Calculated properties

| crystal | symmetry | functional | remark | result |
|---|---|---|---|---|
| cubic NiCuBe$_2$ | Fm$\bar{3}$m | DFT-r2SCAN | - | magnetic moment 0.00 μB per formula unit |
| tetragonal LuBi$_2$O$_4$Br | P4/mmm | r²SCAN+rVV10 | - | magnetic moment 0.00 μB per formula unit |
| Th2Cu2Au | P4/mbm | DFT-r2SCAN | - | magnetic moment 0.00 μB per formula unit |
| orthorhombic IrNi$_2$Pd$_3$ | Amm2 | optB88-vdW | another spin order may be lower | magnetic moment 2.80 μB/formula unit |
| rhombohedral NiRh$_3$Cd$_2$ | R$\bar{3}$m | DFT-r2SCAN | - | total spin moment 0.00 μB/formula unit |
| tetragonal Ba$_4$InNbO$_8$ | P4/nmm | DFT-r2SCAN | - | magnetic moment 0.00 μB/formula unit |
| VMnGa5 | Cmmm | DFT-r2SCAN | - | total magnetic moment per formula unit 2.95 μB |
| orthorhombic V$_2$RuSi$_6$ | Cccm | DFT-r2SCAN | - | net moment per formula unit 0.00 μB |
| La3CrO6 | Cmc21 | DFT-r2SCAN | another spin order may be lower | net magnetic moment 3.0 μB/formula unit |
| BaSnIr2O6 | C2/m | DFT-HSE06 | - | total magnetization per formula unit 0.00 Bohr magnetons |
| Hf2ICl5 | Amm2 | r²SCAN+rVV10 | - | net moment 0.00 μB/formula unit |
| monoclinic NaGd(SO$_4$)$_2$ | P2$_1$/m | DFT-r2SCAN | - | net moment 7.00 μB/formula unit |
| tetragonal ThAgAuInAl | P4/nmm | DFT-r2SCAN | - | magnetic moment 0.00 μB/formula unit |
| orthorhombic SnCrMnO$_4$ | P2$_1$2$_1$2$_1$ | DFT-r2SCAN | - | magnetic moment per formula unit 0.00 μB |
| monoclinic CuAs$_2$O$_6$ | C2/m | r²SCAN+U | - | net moment 0.00 μB/formula unit |
| ZnCrO4 | I-4 | r²SCAN+U | - | total magnetization per formula unit 0.00 Bohr magnetons |